Simulation summary

When Fe<sub>2</sub>MnGe (Fm-3m, #225) is calculated with r2SCAN, the absorption cross section per unit volume of a small sphere in water from 400 to 700 nm is 14 μm²/μm³ and the absorption cross section per unit volume of a small sphere in water from 700 to 1350 nm is 4.0 μm²/μm³.

We ran r²SCAN+rVV10 on alpha-AuSe and found that its absorption cross section per unit volume of a small sphere in water from 400 to 700 nm is 12 μm²/μm³ and its absorption cross section per unit volume of a small sphere in water from 700 to 1350 nm is 1.9 μm²/μm³.

When GdAu<sub>2</sub>Zn<sub>3</sub> (P6/mmm, #191) is calculated with r2SCAN, the absorption cross section per unit volume of a small sphere in water from 400 to 700 nm is 23 μm²/μm³ and the absorption cross section per unit volume of a small sphere in water from 700 to 1350 nm is 4.6 μm²/μm³.

When YSc<sub>2</sub>In (Immm, #71) is calculated with r2SCAN, the absorption cross section per unit volume of a small sphere in water from 400 to 700 nm is 19 μm²/μm³ and the absorption cross section per unit volume of a small sphere in water from 700 to 1350 nm is 6.7 μm²/μm³.

We ran r2SCAN on YAuAl (P-62m, #189) and found that its absorption cross section per unit volume of a small sphere in water from 400 to 700 nm is 16 μm²/μm³ and its absorption cross section per unit volume of a small sphere in water from 700 to 1350 nm is 4.6 μm²/μm³.

When Sc<sub>3</sub>Ru<sub>2</sub>In<sub>3</sub> (P-62m, #189) is calculated with r2SCAN, the absorption cross section per unit volume of a small sphere in water from 400 to 700 nm is 17 μm²/μm³ and the absorption cross section per unit volume of a small sphere in water from 700 to 1350 nm is 4.8 μm²/μm³.

When CaLaPd<sub>4</sub>Sn<sub>2</sub> (P-6m2, #187) is calculated with r2SCAN, the absorption cross section per unit volume of a small sphere in water from 400 to 700 nm is 26 μm²/μm³ and the absorption cross section per unit volume of a small sphere in water from 700 to 1350 nm is 8.2 μm²/μm³.

We ran r2SCAN on Ba<sub>2</sub>LaIr (R3m, #160) and found that its absorption cross section per unit volume of a small sphere in water from 400 to 700 nm is 23 μm²/μm³ and its absorption cross section per unit volume of a small sphere in water from 700 to 1350 nm is 8.8 μm²/μm³.

When EuAuSb (P6<sub>3</sub>/mmc, #194) is calculated with r²SCAN+rVV10, the absorption cross section per unit volume of a small sphere in water from 400 to 700 nm is 14 μm²/μm³ and the absorption cross section per unit volume of a small sphere in water from 700 to 1350 nm is 3.5 μm²/μm³.

When BaSrIn<sub>4</sub> (P-6m2, #187) is calculated with r2SCAN, the absorption cross section per unit volume of a small sphere in water from 400 to 700 nm is 16 μm²/μm³ and the absorption cross section per unit volume of a small sphere in water from 700 to 1350 nm is 1.9 μm²/μm³.

We ran r2SCAN on Ta<sub>2</sub>WMo<sub>2</sub>Si<sub>3</sub> (Ibam, #72) and found that its absorption cross section per unit volume of a small sphere in water from 400 to 700 nm is 12 μm²/μm³ and its absorption cross section per unit volume of a small sphere in water from 700 to 1350 nm is 3.8 μm²/μm³.

We ran r2SCAN on BaAu2Sn2 (P4/nmm) and found that its absorption cross section per unit volume of a small sphere in water from 400 to 700 nm is 21 μm²/μm³ and its absorption cross section per unit volume of a small sphere in water from 700 to 1350 nm is 6.8 μm²/μm³.

When CaCo2B2 (I4/mmm) is calculated with r2SCAN, the absorption cross section per unit volume of a small sphere in water from 400 to 700 nm is 18 μm²/μm³ and the absorption cross section per unit volume of a small sphere in water from 700 to 1350 nm is 8.8 μm²/μm³.

When Ag<sub>6</sub>ZnSn (P-1, #2) is calculated with r2SCAN, the absorption cross section per unit volume of a small sphere in water from 400 to 700 nm is 18 μm²/μm³ and the absorption cross section per unit volume of a small sphere in water from 700 to 1350 nm is 2.6 μm²/μm³.

When Mg3ZnSn3 (Cmmm) is calculated with r2SCAN, the absorption cross section per unit volume of a small sphere in water from 400 to 700 nm is 14 μm²/μm³ and the absorption cross section per unit volume of a small sphere in water from 700 to 1350 nm is 2.0 μm²/μm³.

When Hf<sub>2</sub>Ta<sub>2</sub>C<sub>3</sub> (C2/m, #12) is calculated with r2SCAN, the absorption cross section per unit volume of a small sphere in water from 400 to 700 nm is 15 μm²/μm³ and the absorption cross section per unit volume of a small sphere in water from 700 to 1350 nm is 5.8 μm²/μm³.